Computed values

Ba3Mg3Sb2AsH3 [R3]; DFT-r2SCAN; hole mass (harmonic mean over directions): 0.619 m_e; highest zone-centre vibration of the computed cell: 1043 cm⁻¹; energy of mixing from BaMgAsH and BaMgSbH in the P3m1 structure: 1.850 meV/atom
PdCo2FeN [P4/mmm], +3.38% shear deformation between [110] and [001]; DFT-r2SCAN; lowest optical phonon at the zone centre (negative if imaginary): 152.6 cm⁻¹